Calculated properties

Al$_2$MgTe$_4$ [I$\bar{4}$], calculated at 600 K | r²SCAN+rVV10 | a-axis phonon thermal conductivity κ$_{ph}$: 2.2 W/(m K) | b-axis lattice thermal conductivity: 2.2 W/(m K) | c-axis lattice thermal conductivity: 2.8 W/(m K)